Simulation summary

BaAg3Si (I4mm) / r²SCAN / states at the Fermi level per eV per atom of its element (Ba 5d): 0.48 / states at the Fermi level per eV per atom of its element (Ag 4d): 0.050 / states at the Fermi level per eV per atom of its element (Si 3p): 0.46
LaNiRhGaSn (P4/nmm) / r²SCAN / states at the Fermi level per eV per atom of its element (Sn 5s): 0.055 / states at the Fermi level per eV per atom of its element (Sn 5p): 0.42
Mg5Ga4Ge (P4/mmm) / r²SCAN / states at the Fermi level per eV per atom of its element (Ga 4s): 0.088 / states at the Fermi level per eV per atom of its element (Ga 4p): 0.39 / states at the Fermi level per eV per atom of its element (Ge 4s): 0.060 / states at the Fermi level per eV per atom of its element (Ge 4p): 0.45
Pd7AuGa2 (I4/mmm) / r²SCAN / states at the Fermi level per eV per atom of its element (Pd 4d): 0.32 / states at the Fermi level per eV per atom of its element (Au 5d): 0.19 / states at the Fermi level per eV per atom of its element (Ga 4s): 0.078 / states at the Fermi level per eV per atom of its element (Ga 4p): 0.25
YCuZn2 (Cmcm) / r²SCAN / states at the Fermi level per eV per atom of its element (Y 4d): 0.94 / states at the Fermi level per eV per atom of its element (Cu 3d): 0.062 / states at the Fermi level per eV per atom of its element (Zn 3d): 0.011
PdPt5Sn2 (Pbam) / r²SCAN / states at the Fermi level per eV per atom of its element (Pd 4d): 0.24 / states at the Fermi level per eV per atom of its element (Pt 5d): 0.36 / states at the Fermi level per eV per atom of its element (Sn 5s): 0.001 / states at the Fermi level per eV per atom of its element (Sn 5p): 0.067
BaNi9P5 (P63/mmc) / r²SCAN / states at the Fermi level per eV per atom of its element (Ba 5d): 0.53 / states at the Fermi level per eV per atom of its element (Ni 3d): 0.59 / states at the Fermi level per eV per atom of its element (P 3p): 0.36
Y2PdPt4Ga3 (P-4m2) / r²SCAN / states at the Fermi level per eV per atom of its element (Y 4d): 0.50 / states at the Fermi level per eV per atom of its element (Pd 4d): 0.26 / states at the Fermi level per eV per atom of its element (Pt 5d): 0.19 / states at the Fermi level per eV per atom of its element (Ga 4s): 0.060 / states at the Fermi level per eV per atom of its element (Ga 4p): 0.35
ordered SrRh2Sb1.5As0.5 (P-4m2) / r²SCAN / states at the Fermi level per eV per atom of its element (Sr 4d): 0.35 / states at the Fermi level per eV per atom of its element (Rh 4d): 0.58 / states at the Fermi level per eV per atom of its element (Sb 5s): 0.041 / states at the Fermi level per eV per atom of its element (Sb 5p): 0.39 / states at the Fermi level per eV per atom of its element (As 4s): 0.084 / states at the Fermi level per eV per atom of its element (As 4p): 0.26
ZrCoRhZn (F-43m) / r²SCAN / states at the Fermi level per eV per atom of its element (Zr 4d): 0.34 / states at the Fermi level per eV per atom of its element (Co 3d): 0.27 / states at the Fermi level per eV per atom of its element (Rh 4d): 0.20 / states at the Fermi level per eV per atom of its element (Zn 3d): 0.008
VW4Mo4 (Fmmm) / r²SCAN / states at the Fermi level per eV per atom of its element (V 3d): 0.50 / states at the Fermi level per eV per atom of its element (W 5d): 0.29 / states at the Fermi level per eV per atom of its element (Mo 4d): 0.34
BiMnPtO6 (P42nm) / r²SCAN / states at the Fermi level per eV per atom of its element (Bi 6s): 0.13 / states at the Fermi level per eV per atom of its element (Bi 6p): 0.012 / states at the Fermi level per eV per atom of its element (Mn 3d): 0.41 / states at the Fermi level per eV per atom of its element (Pt 5d): 0.18 / states at the Fermi level per eV per atom of its element (O 2p): 0.081
Y8AuSe4S3 (R-3m) / r²SCAN / states at the Fermi level per eV per atom of its element (Y 4d): 0.88 / states at the Fermi level per eV per atom of its element (Au 5d): 0.095 / states at the Fermi level per eV per atom of its element (Se 4p): 0.11 / states at the Fermi level per eV per atom of its element (S 3p): 0.061
Zr4AgIn (Cmmm) / r²SCAN / states at the Fermi level per eV per atom of its element (Zr 4d): 1.11 / states at the Fermi level per eV per atom of its element (Ag 4d): 0.070 / states at the Fermi level per eV per atom of its element (In 5s): 0.018 / states at the Fermi level per eV per atom of its element (In 5p): 0.60
W2Ir2PtB5 (Imm2) / r²SCAN / states at the Fermi level per eV per atom of its element (W 5d): 0.61 / states at the Fermi level per eV per atom of its element (Ir 5d): 0.53 / states at the Fermi level per eV per atom of its element (Pt 5d): 0.44 / states at the Fermi level per eV per atom of its element (B 2p): 0.084
Ni2MnTe6 (C2/m) / r2SCAN+rVV10 / states at the Fermi level per eV per atom of its element (Ni 3d): 0.38 / states at the Fermi level per eV per atom of its element (Mn 3d): 0.41 / states at the Fermi level per eV per atom of its element (Te 5s): 0.013 / states at the Fermi level per eV per atom of its element (Te 5p): 0.52